Calculated properties

DFT (LDA) gives B2 CuTi (Pm-3m, cubic) a unit cell volume (2 atoms) of 27.25 Å³.

BEEF-vdW gives LuO2 (C2/m) a cell volume of 151.8 Å³ and a number of formula units Z of 4.